DFT results

1. α-cristobalite GeO2: HSE06 volume of the unit cell (12 atoms) 187.3 Å³
2. monoclinic Li47NO23Tc (space group No. 6): r²SCAN volume of the unit cell (Z = 1) 572.4 Å³, volume per atom 7.950 Å³
3. hexagonal Br2Sn (space group No. 176): PBEsol volume of the unit cell (18 atoms) 551.4 Å³
4. triclinic I2S2Ti (space group No. 2): vdW-DF-C09 volume of the unit cell (Z = 2) 273.5 Å³
5. tetragonal CaMnSi (space group No. 129): PBE volume of the unit cell (Z = 2) 120.2 Å³
6. rhombohedral Er2O6Sr3 (space group No. 167): r²SCAN volume of the unit cell (hexagonal axes) 1030 Å³, number of formula units Z 6, volume per atom 15.61 Å³
7. YWN3 (space group Cmcm): PET-OMAD-S (machine-learned potential) volume of the unit cell 267.4 Å³, number of atoms in the cell 20
8. monoclinic NiO7P2Zn (space group No. 14): r2SCAN+U volume of the unit cell 475.6 Å³, number of atoms in the cell 44
9. monoclinic Mo5W2 (space group No. 12): EAM (force field) volume of the unit cell (14 atoms) 220.8 Å³
10. hexagonal BaCu2Si (space group No. 194): r²SCAN volume of the unit cell 169.8 Å³, number of formula units Z 2
11. orthorhombic C7Ge6Hf (space group No. 44): r²SCAN volume of the unit cell 350.4 Å³, number of formula units Z 2
12. antifluorite Li2S: PET-OMAD-S (machine-learned potential) volume of the unit cell 180.6 Å³, number of formula units Z 4
13. LaLuSeS (space group Cm): r2SCAN+SOC volume of the unit cell 189.5 Å³, number of formula units Z 2, volume per atom 23.69 Å³
14. tetragonal Fe5Pt4 (space group No. 139): r²SCAN volume of the unit cell 247.3 Å³, number of atoms in the cell 18
15. orthorhombic AgBiPtS3 (space group No. 19): r²SCAN volume of the unit cell 526.3 Å³, number of atoms in the cell 24
16. monoclinic BiOS2Sb (space group No. 8): SevenNet-0 (machine-learned potential) volume of the unit cell (Z = 4) 480.9 Å³, volume per atom 24.05 Å³
17. tetragonal Co (space group No. 139): r2SCAN+rVV10 (remark: doubtful: it relaxed to a cell whose proportions differ from the given one's by over 8%) volume of the unit cell (2 atoms) 21.77 Å³
18. Ti2Mo3Si3 (space group Fmm2): r2SCAN+rVV10 volume of the unit cell 922.2 Å³, number of atoms in the cell 64
19. SrMn2F6 (space group P-31m): r2SCAN+U volume of the unit cell 137.5 Å³, number of formula units Z 1
20. tetragonal Ni2Si5 (space group No. 123): MACE-MPA-0 (machine-learned potential) volume of the unit cell (14 atoms) 190.1 Å³
21. rhombohedral ClO3Rb (space group No. 160): PBE+D3(BJ) volume of the unit cell (hexagonal axes, 15 atoms) 268.7 Å³
22. NiAu3 (space group P4/mmm): r²SCAN volume of the unit cell 62.89 Å³, number of atoms in the cell 4
23. trigonal AgF6LiPu (space group No. 163): r²SCAN volume of the unit cell 267.3 Å³, number of atoms in the cell 18
24. orthorhombic Ag2Se2SnTe (space group No. 36): r2SCAN+rVV10 volume of the unit cell (24 atoms) 699.8 Å³
25. tetragonal O9Pb3Ti2Zr (space group No. 99): PBEsol volume of the unit cell (Z = 1) 196.8 Å³
26. rhombohedral NiS3Sn (space group No. 160): vdW-DF-C09 volume of the unit cell (hexagonal axes, Z = 3) 270.5 Å³, volume per atom 18.03 Å³
27. tetragonal Au4InSrZn (space group No. 119): GAM volume of the unit cell 311.7 Å³, number of atoms in the cell 14, volume per atom 22.26 Å³
28. orthorhombic TaZr3 (space group No. 25): r²SCAN volume of the unit cell (Z = 1) 87.09 Å³, volume per atom 21.77 Å³
29. tetragonal Cl6IP (space group No. 113): SevenNet-l3i5+D3(BJ) (machine-learned potential) volume of the unit cell (16 atoms) 494.5 Å³
30. Cr3Ir (space group Pm-3n): LDA volume of the unit cell 94.64 Å³, number of atoms in the cell 8, volume per atom 11.83 Å³
31. tetragonal Ge4TiV4Zr3 (space group No. 107): PET-MAD-S 1.6 (machine-learned potential) volume of the unit cell 396.8 Å³, number of formula units Z 2
32. tetragonal Au2CNRh2Sr4 (space group No. 139): HISS+SOC volume of the unit cell (20 atoms) 446.9 Å³